{"formula": "AlPtLi2", "sg": "F-43m", "xc": "v2-sregTM", "density of states within about 0.2 eV of the Fermi level [states/eV per atom]": 0.342, "mean Fermi velocity [10⁵ m/s]": 8.632}
{"formula": "Al4RhLa2Ge2(100)", "sg": "I4/mmm", "case": "6.4 Å film", "xc": "r2SCAN", "density of states within about 0.2 eV of the Fermi level [states/eV per atom]": 0.476}
{"formula": "MoSe2", "sg": "P42/mnm", "xc": "PBEsol", "density of states within about 0.2 eV of the Fermi level [states/eV per atom]": 0.645}
{"formula": "Zr2ScMg", "sg": "P4mm", "xc": "MS0", "density of states within about 0.2 eV of the Fermi level [states/eV per atom]": 1.147, "mean Fermi velocity [10⁵ m/s]": 2.031}
{"formula": "TaWV2P4", "sg": "Fmm2", "xc": "HSE06", "density of states within about 0.2 eV of the Fermi level [states/eV per atom]": 0.315}
{"formula": "OsTa3", "sg": "Pm-3n", "case": "+1.5% uniaxial strain along [110]", "xc": "PBEsol", "density of states within about 0.2 eV of the Fermi level [states/eV per atom]": 0.582, "energy relative to the unstrained cell [meV/atom]": 3.030, "uniaxial stress, positive in tension [GPa]": 3.876}
{"formula": "GaCuSr", "sg": "P4/nmm", "xc": "HSE06", "density of states within about 0.2 eV of the Fermi level [states/eV per atom]": 0.550}
{"formula": "VRh3", "sg": "Pm-3m", "case": "+1.6% biaxial strain in the (001) plane, other dimensions held", "xc": "MS-PBEl", "remark": "doubtful: the average over energy may be far from the value at the Fermi level itself, and can even change the other way", "density of states within about 0.2 eV of the Fermi level [states/eV per atom]": 0.533}
{"formula": "IrO2", "sg": "P42/mnm", "case": "+2.25% shear strain between [110] and [001]", "xc": "HISS", "density of states within about 0.2 eV of the Fermi level [states/eV per atom]": 0.362, "energy relative to the unstrained cell [meV/atom]": 2.106, "shear stress [GPa]": 2.869}
{"formula": "Al5Ru2Ta", "sg": "I4/mmm", "xc": "r2SCAN+rVV10", "density of states within about 0.2 eV of the Fermi level [states/eV per atom]": 0.597}
{"formula": "Fe5Mn2Ti", "sg": "I4/mmm", "case": "at 5 GPa", "xc": "LDA", "density of states within about 0.2 eV of the Fermi level [states/eV per atom]": 1.253, "spin polarisation near the Fermi level [%]": -21.31, "largest spin moment on one atom [μB]": 0.728}
{"formula": "GaCdMg2Ba", "sg": "I4mm", "xc": "rev-vdW-DF2", "density of states within about 0.2 eV of the Fermi level [states/eV per atom]": 0.589}
{"formula": "Si4GeSn3", "sg": "Cmm2", "xc": "TPSS", "density of states within about 0.2 eV of the Fermi level [states/eV per atom]": 0.029}
{"formula": "Sn2NiBa(11-20)", "sg": "R-3m", "case": "6.5 Å film", "xc": "r2SCAN", "density of states within about 0.2 eV of the Fermi level [states/eV per atom]": 0.658}
{"formula": "In5As2Sb3(110)", "sg": "C2/m", "case": "7.8 Å film", "xc": "PBEsol", "remark": "doubtful: the cells may differ in a second way, such as a distortion that only some of them made, so their differences needn't come from the stated change", "density of states within about 0.2 eV of the Fermi level [states/eV per atom]": 0.204}
{"formula": "LaCoH5", "sg": "Immm", "case": "at 2 GPa", "xc": "r2SCAN", "density of states within about 0.2 eV of the Fermi level [states/eV per atom]": 0.099}